Ni₅Al₆ (Immm, #71) | SCAN | unit-cell volume (Z = 2): 271.5 Å³
AlIn₂GaAs₄ (P4̄2m, #111) | LDA | unit-cell volume: 198.4 Å³ | number of formula units Z: 1 | volume per atom: 24.80 Å³
AgZn₆Ga₂ (Immm, #71) | r²SCAN | unit-cell volume: 294.7 Å³ | number of formula units Z: 2
InGaSe₂ (R3m, #160) | r2SCAN+D3(BJ) | unit-cell volume (hexagonal axes): 322.7 Å³ | number of formula units Z: 3